DFT results

Task: estimate the r2SCAN meta-GGA result for monoclinic MgTa₂(P₂O₇)₃ (P2₁/c, no. 14).
Answer: elastic constant C11 125 GPa, elastic constant C12 -0.4 GPa, elastic constant C13 27.9 GPa, elastic constant C22 129 GPa, elastic constant C23 -21.5 GPa and elastic constant C33 109 GPa

Task: estimate the r2SCAN meta-GGA result for Sn3W(PO4)6 (R3).
Answer: elastic constant C11 122 GPa, elastic constant C12 16.5 GPa, elastic constant C13 42.0 GPa, elastic constant C33 79.6 GPa, elastic constant C44 44.9 GPa and elastic constant C14 -7.7 GPa

Task: estimate the r2SCAN meta-GGA result for BaAu3Ge (P4/nmm).
Answer: elastic constant C11 82.4 GPa, elastic constant C12 62.5 GPa, elastic constant C13 67.5 GPa, elastic constant C33 115 GPa, elastic constant C44 31.2 GPa and elastic constant C66 36.0 GPa

Task: estimate the r2SCAN meta-GGA result for orthorhombic ordered Hf₀.₅Ti₀.₅Nb₃ (Cmmm, no. 65).
Answer: elastic constant C11 203 GPa, elastic constant C12 121 GPa, elastic constant C13 131 GPa, elastic constant C22 192 GPa, elastic constant C23 137 GPa and elastic constant C33 197 GPa